Calculated properties

crystal & case & functional & remark & result \\
\hline
a-Hf16.67O66.67Si16.67 & Sb_Si center & HSE06 & this method failed its lab check; a learned potential made the glass & standard deviation over sites of the transition level above valence band (+1/0) 0.47 eV; standard deviation over sites of the transition level above valence band (0/-1) 0.69 eV; standard deviation over sites of the transition level above valence band (+1/-1) 0.53 eV \\
a-O71.43Ta28.57 & Si_Ta center & HSE06 & this method failed its lab check; a learned potential made the glass; the carrier often lies away from the defect & standard deviation over sites of the transition level above valence band (0/-1) 0.32 eV; standard deviation over sites of the transition level above valence band (-1/-2) 0.20 eV; standard deviation over sites of the transition level above valence band (-2/-3) 0.35 eV; standard deviation over sites of the transition level above valence band (-1/-3) 0.26 eV \\
amorphous Ga2O3 & O vacancy & HSE06 & this method failed its lab check; a learned potential made the glass; often metastable & standard deviation over sites of the transition level above valence band (0/-1) 0.19 eV; standard deviation over sites of the transition level above valence band (-1/-2) 0.43 eV; standard deviation over sites of the transition level above valence band (0/-2) 0.15 eV \\
amorphous indium-gallium-zinc-oxygen (14.3 at.% In, 14.3 at.% Ga, 14.3 at.% Zn and 57.1 at.% O) & phosphorus incorporated on the oxygen site & HSE06 & this method failed its lab check; a learned potential made the glass; often metastable & standard deviation over sites of the transition level above valence band (+1/0) 0.38 eV \\
amorphous ZrO2 & Sr on Zr's site & HSE06 & this method failed its lab check; a learned potential made the glass & standard deviation over sites of the transition level above valence band (0/-1) 0.15 eV; standard deviation over sites of the transition level above valence band (0/-2) 0.13 eV \\
amorphous Y2O3 & O vacancy & HSE06 & this method failed its lab check; a learned potential made the glass & standard deviation over sites of the transition level above valence band (+2/+1) 0.45 eV; standard deviation over sites of the transition level above valence band (-1/-2) 0.13 eV \\
a-La40O60 & Ca_i center & HSE06 & this method failed its lab check; a learned potential made the glass; the carrier often lies away from the defect & standard deviation over sites of the transition level above valence band (+2/0) 0.12 eV \\
amorphous SnO2 & Ge on Sn's site & HSE06 & this method failed its lab check; a learned potential made the glass; only 2 of 6 sites gave a value & standard deviation over sites of the transition level above valence band (0/-2) 0.13 eV \\